We ran r²SCAN on triclinic KBa<sub>4</sub>Nb<sub>3</sub>S<sub>12</sub> [P1] and found that its rigidity modulus is 9 GPa and its Young's modulus (Y) is 23 GPa.